## Ta2RuRh [C2/m, monoclinic]
r2SCAN results
⟨V_Bader⟩(Ta): 13.9 Å³
⟨V_Bader⟩(Ru): 18.1 Å³
⟨V_Bader⟩(Rh): 17.4 Å³

## barium antimonate [P-31m, trigonal]
r2SCAN results
⟨V_Bader⟩(Ba): 26.2 Å³
⟨V_Bader⟩(Sb): 9.2 Å³
⟨V_Bader⟩(O): 16.2 Å³

## C10H22MgN4O16P4 [P-1]
r2SCAN+rVV10 results
⟨V_Bader⟩(N): 12.4 Å³
⟨V_Bader⟩(H): 3.4 Å³
⟨V_Bader⟩(Mg): 4.6 Å³
⟨V_Bader⟩(C): 9.0 Å³
⟨V_Bader⟩(P): 3.5 Å³
⟨V_Bader⟩(O): 16.8 Å³

## Ni2CoSi [P21/m, monoclinic]
r2SCAN results
⟨V_Bader⟩(Ni): 10.6 Å³
⟨V_Bader⟩(Co): 10.7 Å³
⟨V_Bader⟩(Si): 10.6 Å³

## Ba6RhPtAg2 [P21/c]
r2SCAN results
⟨V_Bader⟩(Ba): 35.6 Å³
⟨V_Bader⟩(Rh): 40.8 Å³
⟨V_Bader⟩(Pt): 42.5 Å³
⟨V_Bader⟩(Ag): 50.4 Å³

## Ti2NbGe6 [C222, orthorhombic]
r2SCAN results
⟨V_Bader⟩(Ti): 10.6 Å³
⟨V_Bader⟩(Nb): 14.8 Å³
⟨V_Bader⟩(Ge): 17.8 Å³

## Na5YbTaP4 [Cc]
r2SCAN results
⟨V_Bader⟩(Na): 10.5 Å³
⟨V_Bader⟩(Yb): 18.0 Å³
⟨V_Bader⟩(Ta): 16.2 Å³
⟨V_Bader⟩(P): 43.1 Å³

## CuCoMnO4 [P4122, tetragonal]
r2SCAN+U results
⟨V_Bader⟩(Cu): 11.8 Å³
⟨V_Bader⟩(Co): 7.4 Å³
⟨V_Bader⟩(Mn): 6.9 Å³
⟨V_Bader⟩(O): 10.5 Å³

## C2H4CdCl2N4 [P21/c, monoclinic]
r2SCAN+rVV10 results
⟨V_Bader⟩(Cd): 15.5 Å³
⟨V_Bader⟩(C): 5.4 Å³
⟨V_Bader⟩(N): 15.7 Å³
⟨V_Bader⟩(H): 2.8 Å³
⟨V_Bader⟩(Cl): 29.1 Å³

## Y3Se4 [I4/mmm]
r2SCAN+rVV10 results
⟨V_Bader⟩(Y): 15.4 Å³
⟨V_Bader⟩(Se): 34.6 Å³

## LaPdAuZn [R3m, rhombohedral]
r2SCAN results
⟨V_Bader⟩(La): 22.1 Å³
⟨V_Bader⟩(Pd): 22.6 Å³
⟨V_Bader⟩(Au): 25.8 Å³
⟨V_Bader⟩(Zn): 15.3 Å³

## Sm2Fe2O3Se2 [I4/mmm, tetragonal]
r2SCAN results
⟨V_Bader⟩(Sm): 16.5 Å³
⟨V_Bader⟩(Fe): 10.5 Å³
⟨V_Bader⟩(O): 12.6 Å³
⟨V_Bader⟩(Se): 28.1 Å³

## K2FePuO6 [Fm-3m, cubic]
r2SCAN+U results
⟨V_Bader⟩(K): 16.0 Å³
⟨V_Bader⟩(Fe): 7.6 Å³
⟨V_Bader⟩(Pu): 12.9 Å³
⟨V_Bader⟩(O): 13.1 Å³

## TiFeAl5 [P4/mmm, tetragonal]
r2SCAN results
⟨V_Bader⟩(Ti): 12.0 Å³
⟨V_Bader⟩(Fe): 29.4 Å³
⟨V_Bader⟩(Al): 13.2 Å³

## Ta3C2 [P-3m1, trigonal]
r2SCAN results
⟨V_Bader⟩(Ta): 13.8 Å³
⟨V_Bader⟩(C): 11.2 Å³

## Pd8AlGe2 [Immm]
r2SCAN results
⟨V_Bader⟩(Pd): 16.6 Å³
⟨V_Bader⟩(Al): 6.8 Å³
⟨V_Bader⟩(Ge): 12.8 Å³